Formula  Space group  Functional  Result
Sc4Ir3Al  #123  DFT-r2SCAN  V_zz at the Sc nucleus 1.42 ×10²¹ V/m²; electric field gradient asymmetry η at the scandium nucleus 0.99; absolute value of eQV_zz/h at the scandium nucleus 7.56 MHz; highest nuclear quadrupole resonance frequency of scandium 1.45 MHz; V_zz at the Al nucleus 0.03 ×10²¹ V/m²
Ag6ZnAl5  C2/m  DFT-r2SCAN  V_zz at the Zn nucleus 0.60 ×10²¹ V/m²; electric field gradient asymmetry η at the zinc nucleus 0.28; absolute value of eQV_zz/h at the zinc nucleus 1.76 MHz; highest nuclear quadrupole resonance frequency of zinc 0.521 MHz